- BaGeSe₂ (No. 15): HSE06 hybrid DFT computed energy band gap 2.17 eV
- SrHf₀.₂₅Ge₀.₇₅O₃/AgNb₀.₇₅Sb₀.₂₅O₃, strained to SrHf₀.₂₅Ge₀.₇₅O₃ (001): a dielectric-dependent hybrid with spin–orbit coupling VBM of SrHf₀.₂₅Ge₀.₇₅O₃ relative to AgNb₀.₇₅Sb₀.₂₅O₃ -0.636 eV, computed band gap of SrHf₀.₂₅Ge₀.₇₅O₃ 4.681 eV, computed band gap of AgNb₀.₇₅Sb₀.₂₅O₃ 2.558 eV
- RbGaO₂ (No. 122): HSEsol computed energy band gap 4.88 eV
- HfFe₄Ni₁₅ (No. 123): r2SCAN meta-GGA N(EF) 0.57 per eV per atom
- Hf₃Nb₃Ge₂Si (No. 189), on the lattice of Ti3Nb3Ge2Si: GGA-PBEsol optical reflectivity at a wavelength of 589 nm 56.23 %, refractive index at a wavelength of 589 nm 3.748, extinction coefficient at 589 nm 3.422, refractive index at a wavelength of 193 nm 1.457, extinction coefficient at 193 nm 2.001
- Cs3In2I5Br2 (I4/mmm): r2SCAN+rVV10 unscreened plasma frequency 2.40 eV, RMS Fermi velocity 8.07 ×10⁵ m/s, ρ0 × λ 69.7 ×10⁻¹⁶ Ω m², minimum plasma frequency 0.18 eV, maximum plasma energy ħω_p 2.93 eV, ρλ along the most favorable axis 46.6 ×10⁻¹⁶ Ω m²
- (001)-oriented B-type terbium disilicate surface, terminated by O over 2 O: r2SCAN meta-GGA γ_avg 0.90 J/m², energy of occupied surface states above the valence band maximum 0.53 eV, onset of empty surface states below the bulk CB edge 0.32 eV, mean tensile surface stress τ (in-plane average) 2.4 N/m
- Pt₂SiSn (No. 43): GGA-PBEsol (remark: without LO-TO splitting) highest phonon wavenumber at q = 0 (without LO–TO splitting) 348 cm-1
- SrLi2O2 (I41/amd): vdW-DF2 average volume per atom 14.4 Å³ per atom
- Ga2AlBAs4 (I-42m): GFN1-xTB (tight binding) frequency of the lowest Γ-point optical mode (negative values denote imaginary frequencies) 59.93 cm-1
- Rb2NaLuCl6 (Fm-3m): r2SCAN+rVV10 average volume per atom 28.4 Å³ per atom
- LiLaTe (No. 187): r2SCAN+rVV10 average Bader volume of Li 3.6 Å³, average Bader volume of La 30.9 Å³, average Bader volume of Te 41.6 Å³
- C₆H₇BrO₃ (No. 19), oxygen vacancy (V_{O}), site 4a at 0.18 0.53 0.74, in equilibrium with the phases into which the crystal would decompose: r2SCAN+rVV10 with HSE06 band edges (remark: Its formation energy is below zero at every Fermi level, so either the crystal takes up this defect in bulk, or a competing phase that would limit it isn't listed) defect formation energy at mid-gap -1.23 eV
- FeCo2Ge2 (Pmma): r2SCAN meta-GGA density 8.37 g/cm3
- Y₅RhTe₄ (No. 139): r2SCAN+rVV10 unscreened Drude plasma frequency ħω_p 3.19 eV, minimum Drude plasma frequency over polarization directions 0.91 eV, energy of the lowest-lying plasmon 15.12 eV, solar absorptance of an opaque sample 60 %, fraction of daylight transmitted by a 10-nm-thick film 59 %, width of the photon-energy range with hyperbolic dispersion 0.29 eV
- Ba₆Bi₃Sb (No. 14): HSE06 hybrid DFT computed lowest direct bandgap 1.04 eV, computed SOC-corrected band gap 0.70 eV, computed smallest direct gap including spin–orbit coupling (SOC) 0.70 eV